When NbMo3S7Se [P3m1] is calculated with r2SCAN+D3(BJ), the unit-cell volume (12 atoms) is 222.8 Å³. We ran r2SCAN+rVV10 on monoclinic CsAsSe$_3$ [#14] and found that its volume of the conventional unit cell is 678.0 Å³ and its number of atoms in the cell is 20. We ran r2SCAN+D4 on monoclinic Na$_2$Ti$_6$O$_{13}$ [#12] and found that its unit cell volume is 508.2 Å³, its number of formula units Z is 2 and its volume per atom is 12.10 Å³. When Cu3Pd5 [I4/mmm] is calculated with MACE-MPA-0 (machine-learned potential), the unit cell volume (Z = 2) is 229.0 Å³. When trigonal ZrSe$_2$ [#164] is calculated with r2SCAN+rVV10, the unit cell volume is 77.06 Å³ and the number of atoms in the cell is 3. We ran rigid-ion Morse (force field) on monoclinic TiGe$_3$O$_8$ [#12] and found that its cell volume V (24 atoms) is 231.8 Å³ and its volume per atom is 9.660 Å³. When orthorhombic Hf$_4$GeC$_2$ [#63] is calculated with DFT (r2SCAN), the cell volume (28 atoms) is 437.4 Å³. When stannite Ag$_2$ZnGeSe$_4$ is calculated with hybrid DFT (HSE06), the unit cell volume (16 atoms) is 402.4 Å³. When tetragonal V$_2$Ni [#140] is calculated with DFT (r2SCAN), the volume of the unit cell is 151.1 Å³ and the number of atoms in the cell is 12. We ran DFT (r2SCAN) on monoclinic Tm(SO$_4$)(OH) [#14] and found that its unit cell volume is 681.6 Å³, its number of formula units Z is 8 and its volume per atom is 10.65 Å³. We ran PET-OMat-S (machine-learned potential) on rhombohedral PdNi$_2$RhO$_6$ [#146] and found that its cell volume (hexagonal axes) is 315.6 Å³, its number of atoms in the cell is 30 and its volume per atom is 10.52 Å³. When tetragonal NaCu$_4$Zn$_5$Sn$_2$ [#127] is calculated with DFT (r2SCAN), the unit-cell volume is 376.6 Å³ and the number of formula units Z is 2. We ran SCAN on monoclinic In$_4$YAl$_3$N$_8$ [#8] and found that its volume of the unit cell (32 atoms) is 437.7 Å³. When rhombohedral ordered Mg$_{0.2}$Zn$_{0.8}$S [#166] is calculated with DFT (r2SCAN), the cell volume (hexagonal axes, 30 atoms) is 494.9 Å³ and the volume per atom is 16.50 Å³. We ran DFT (PBEsol) on 4H-Cu [#194] and found that its unit-cell volume is 45.39 Å³ and its number of atoms in the cell is 4. We ran DFT (PBEsol) on cubic MgCdCu$_2$ [#225] and found that its volume of the unit cell is 240.7 Å³ and its number of formula units Z is 4.